1. cobalt monoxide (CoO) [R-3m], T = 600 K: r2SCAN+U lattice thermal conductivity along the a axis 8.0 W/m-K, b-axis lattice thermal conductivity 8.0 W/m-K, κ_lat (c axis) 11 W/m-K
2. lithium magnesium nitride (LiMgN) [Pnma], T = 600 K: r2SCAN phononic part of the thermal conductivity 4.9 W/m-K, lattice thermal conductivity without isotope scattering 4.9 W/m-K, lattice thermal conductivity at a crystallite size of 100 nm 4.3 W/m-K, thermal diffusivity α (lattice only) 1.3 mm²/s, isochoric heat capacity per unit volume 3.69 MJ/(m³ K), specific-heat-weighted anharmonic phonon linewidth in percent of frequency 5.9
3. Ag2AlTe3 [Cc], at 300 K: r2SCAN+rVV10 (remark: metallic, and in good metals electrons carry most of the heat; the lattice part leaves out scattering by electrons, so may be too high) lattice thermal conductivity along the a axis 1.4 W/m-K, b-axis lattice thermal conductivity 1.2 W/m-K, κ_lat (c axis) 1.4 W/m-K
4. ZnBaGeSe4 [Ama2], T = 300 K: r2SCAN+rVV10 phononic part of the thermal conductivity 1.9 W/m-K, lattice thermal conductivity without isotope scattering 2.0 W/m-K, lattice thermal conductivity at a crystallite size of 100 nm 1.3 W/m-K, thermal diffusivity α (lattice only) 1.4 mm²/s, isochoric heat capacity per unit volume 1.38 MJ/(m³ K), specific-heat-weighted anharmonic phonon linewidth in percent of frequency 1.8
5. SnZrMnO6 [P4_2nm], T = 600 K: r2SCAN+U lattice thermal conductivity along the a axis 7.1 W/m-K, b-axis lattice thermal conductivity 7.1 W/m-K, κ_lat (c axis) 7.2 W/m-K
6. ScLaS3 [Pnma], T = 300 K: r2SCAN lattice thermal conductivity along the a axis 1.5 W/m-K, b-axis lattice thermal conductivity 2.9 W/m-K, κ_lat (c axis) 1.7 W/m-K
7. β1-potassium hexafluorouranate(IV), T = 300 K: r2SCAN+U phononic part of the thermal conductivity 2.1 W/m-K, lattice thermal conductivity without isotope scattering 2.1 W/m-K, lattice thermal conductivity at a crystallite size of 100 nm 1.8 W/m-K, thermal diffusivity α (lattice only) 0.87 mm²/s, isochoric heat capacity per unit volume 2.42 MJ/(m³ K), specific-heat-weighted anharmonic phonon linewidth in percent of frequency 4.8
8. NbP [I41md], at 300 K: r2SCAN (remark: metallic, and in good metals electrons carry most of the heat; the lattice part leaves out scattering by electrons, so may be too high) lattice thermal conductivity along the a axis 58 W/m-K, b-axis lattice thermal conductivity 58 W/m-K, κ_lat (c axis) 39 W/m-K